DFT results

With r²SCAN, we obtain for rhombohedral Cu4MgRh3O8 in R-3m (remark: the magnetic order is undecided) a maximum on-site magnetic moment of 0.12 μB, a saturation magnetization of 0.06 T, an abs((N_↑ − N_↓)/(N_↑ + N_↓)) at E_F of 69 % and a lowest energy among non-FM spin configurations, referenced to FM of 2 meV per magnetic atom.

Calculations on Zn on Cu's site in AgCu3O2 in R-3m (in the growth that favours it most) with r2SCAN with HSE06 band edges (remark: further charges may be stable) yield an energy of formation for net charge +1 with the electron chemical potential at the VBM of 0.57 eV and an energy of formation for net charge 0 with the electron chemical potential at the VBM of 1.90 eV.

With r2SCAN with HSE06 band edges, we obtain for a missing Ca atom (VCa) in rhombohedral CaGa2As2 in R-3m (at the defect's most favorable μ limit) (remark: further charges may be stable) an energy of formation for net charge -2 with the electron chemical potential at the VBM of 0.04 eV.

Calculations on Mn2CuGa4 in I4/mmm with r²SCAN yield a C11 of 101 GPa, a C12 of 96.3 GPa, a C13 of 77.1 GPa, a C33 of 134 GPa, a C44 of 66.2 GPa and a C66 of 75.9 GPa.

With r²SCAN, we obtain for orthorhombic LiNdGeO4 in Pbcn (300 K) a median mean free path Λ of thermal energy carriers of 35 nm, a median group velocity of heat-carrying phonons of 3.1 km s⁻¹ and a κ-weighted median phonon relaxation time of 9.4 ps.

With r²SCAN, we obtain for orthorhombic Gd2US5 in Pnma a Gd 5d orbital occupancy per atom of 1.8, a Gd 4f orbital occupancy per atom of 7.1, an occupied Gd 4f band center relative to the valence band maximum of -5.80 eV, a U 6d orbital occupancy per atom of 2.4, a U 5f orbital occupancy per atom of 2.9 and an occupied U 5f band center relative to the valence band maximum of -1.05 eV.

With r²SCAN, we obtain for cubic ScZrPtCu in F-43m a reflectance at 450 nm of 29 %, a reflectance at 550 nm of 36 %, a reflectance at 633 nm of 48 % and a reflectance at 650 nm of 53 %.

With r2SCAN+rVV10, we obtain for triclinic RhPS4 in P-1 (300 K) a median phonon group velocity (heat-carrying modes, minimum-κ direction) of 1.0 km s⁻¹ and a median lifetime of heat-carrying phonons along the direction of lowest thermal conductivity of 16 ps.

Calculations on trigonal RbMgSbBr6 in P312 with r²SCAN (remark: without LO-TO splitting) yield a highest phonon wavenumber at q = 0 (without LO–TO splitting) of 244 cm-1.

Calculations on orthorhombic ordered In0.8Al0.2As in Imm2 with PBEsol (remark: without LO-TO splitting) yield a highest phonon wavenumber at q = 0 (without LO–TO splitting) of 336 cm-1.

Calculations on hexagonal V3AlC2 in P6_3/mmc with r²SCAN yield an electron-phonon coupling strength of 0.27, a proportion of the total e-ph coupling strength λ carried by the three lowest-lying branches of 10 %, a superconducting transition temperature of 0.00 K, a superconducting critical temperature T_c (anisotropic calculation) of 0.00 K, a renormalized Sommerfeld coefficient γ_0(1 + λ_ep) of 8.3 mJ/(K² mol of formula units) and a D(E_F) including both spins of 0.46 per eV per atom.

Calculations on tetragonal CmScRh2 in P4/mmm with r²SCAN yield a maximum on-site magnetic moment of 6.78 μB, a saturation magnetization of 0.00 T, an abs((N_↑ − N_↓)/(N_↑ + N_↓)) at E_F of 0.00 % and a lowest energy among non-FM spin configurations, referenced to FM of -12 meV per magnetic atom.

With r²SCAN, we obtain for dilute substitutional Ti on the Pd site (TiPd) in orthorhombic Pd3B in Pnma a dissolution energy at saturation of 0.97 eV and a ΔV of 0.6 Å³ per solute atom.

Calculations on orthorhombic Al3InPAsSb2 in Amm2 with PBEsol+D3(BJ)-ATM yield a computed direct band gap of 0.494 eV.

With HSE06, we obtain for BaAg2IrF8 in P2/m a magnitude of the largest Ir magnetic moment within atomic spheres of 0.54 μB.

With r²SCAN, we obtain for Y2ZrRh2 in Immm a V_zz(Rh) of 9.66 ×10²¹ V/m² and an EFG asymmetry parameter η at the Rh site of 0.11.